First-principles data

β-SrCN2, Sr vacancy (VSr) by r2SCAN with HSE06 band edges (remark: further charges may be stable) → emission width at 300 K (electron capture at charge -1) 0.55 eV